With r²SCAN, we obtain for Ta5Mn4Ni [P4/mmm] (at 16 GPa) a density of states within about 0.2 eV of the Fermi level of 0.535 states/eV per atom.
With BEEF-vdW, we obtain for a sheet of SnAsSe3 (two layers, turned 180°, Se over a deeper Se) a density of states within about 0.2 eV of the Fermi level of 0.596 states/eV per atom and a binding energy of the two layers of 0.206 J/m².
With mBEEF, we obtain for InTi5 [#65] (+1.5% strain applied along the [010] axis) a density of states within about 0.2 eV of the Fermi level of 1.308 states/eV per atom.
Calculations on HfCu2P2 [#164] (at 8 GPa) with HSE12s yield a density of states within about 0.2 eV of the Fermi level of 0.077 states/eV per atom.